Calculated properties

At the PBEsol+U+V level, LiFeAlF6 in No. 5 shows a d share of the valence-band top by PBEsol+U+V of 86 %, a mean U by linear response of 6.71 eV and a mean V to the ligands by linear response of 1.18 eV.